Simulation summary

Within DFT-r2SCAN, Co2 Ge1 Si3 (R3̄m) is found to have a volume of the conventional unit cell (hexagonal axes) of 468.0 Å³ and a number of formula units Z of 6. PtBe5 (F-43m) was studied in r2SCAN+rVV10, where its cell volume V (24 atoms) equals 211.0 Å³ and its volume per atom equals 8.790 Å³. La2 Rb2 S6 Ti1 (P3̄1m) was studied in r2SCAN+rVV10, where its cell volume V (Z = 1) equals 322.0 Å³. Sm3Si6N11 (P4bm) was studied in DFT-r2SCAN, where its volume of the conventional unit cell (40 atoms) equals 486.0 Å³ and its volume per atom equals 12.15 Å³.